I3 In2 Na1 (Immm, no. 71) | r2SCAN | unit cell volume: 477.5 Å³ | number of formula units Z: 2
As1 Au3 Cs1 Rb2 Sb1 (Cm, no. 8) | AM05 | unit cell volume: 523.6 Å³ | number of formula units Z: 2
C1 Ga2 N1 V4 (P$\bar{3}$m1, no. 164) | PET-MAD-S 1.6 (machine-learned potential) | unit cell volume: 92.79 Å³ | number of formula units Z: 1
Ge4 Ni3 Pt1 Rh4 (P$\bar{4}$3m, no. 215) | optB86b-vdW | unit cell volume: 180.4 Å³ | number of atoms in the cell: 12
Hf2VFeAl2 (Cmcm) | r2SCAN | unit cell volume (Z = 4): 395.5 Å³
Al2 B1 In1 N4 (Cm, no. 8) | PBEsol | unit cell volume (16 atoms): 167.5 Å³
S1 Te1 Zn2 (R3m, no. 160) | PBEsol | unit cell volume (hexagonal axes, 24 atoms): 561.9 Å³
As1 Ni1 P1 Zr2 (P6$_{3}$/mmc, no. 194) | PBEsol | unit cell volume (10 atoms): 163.1 Å³